GGA-PBE predicts that TaNb₃As₂Sb₂ (space group Cm) has a unit cell volume of 312.2 Å³ and a number of formula units Z of 2.